First-principles data

## ternary skutterudite Ge3Ir2S3 (R-3, #148)
r²SCAN+rVV10 results
total magnetic moment: 0.00 μB per formula unit

## NaYbLuF6 (P3, #143)
DFT-r2SCAN results
net moment: 0.00 μB/formula unit